{"formula": "BiRhS", "sg": "P21/c", "xc": "r2SCAN meta-GGA", "total magnetic moment per atom [μB/atom]": 0.0}
{"formula": "Fe3B5", "sg": "P21/m", "xc": "r2SCAN meta-GGA", "remark": "the magnetic order is undecided", "total magnetic moment per atom [μB/atom]": 0.5}
{"formula": "KPb3SnV3O12", "sg": "P-3", "xc": "r2SCAN meta-GGA", "total magnetic moment per atom [μB/atom]": 0.0}
{"formula": "Ti3Nb", "sg": "P63/mmc", "xc": "r2SCAN meta-GGA", "total magnetic moment per atom [μB/atom]": 0.0}
{"formula": "Nd6TbTe8", "sg": "Fm-3m", "xc": "r2SCAN meta-GGA", "remark": "4f moments left out", "total magnetic moment per atom [μB/atom]": 0.0}
{"formula": "NaSbO2", "sg": "C2/c", "xc": "r2SCAN meta-GGA", "total magnetic moment per atom [μB/atom]": 0.0}
{"formula": "BaCrCdH6", "sg": "P-6m2", "xc": "r2SCAN meta-GGA", "total magnetic moment per atom [μB/atom]": 0.3}
{"formula": "Ta3W2Fe", "sg": "P4/mmm", "xc": "r2SCAN meta-GGA", "total magnetic moment per atom [μB/atom]": 0.0}